{"formula": "silver nickel oxide Ag₂NiO₂", "sg": "R3̄m", "xc": "r²SCAN+U", "phonon contribution to the entropy (T = 50 K) [J/(mol K)]": 15.5, "phonon contribution to the entropy (T = 100 K) [J/(mol K)]": 49.0, "phonon contribution to the entropy (T = 200 K) [J/(mol K)]": 106.5, "phonon contribution to the entropy (T = 298 K) [J/(mol K)]": 149.0, "phonon contribution to the entropy (T = 600 K) [J/(mol K)]": 231.0, "phonon contribution to the entropy (T = 1000 K) [J/(mol K)]": 293.5}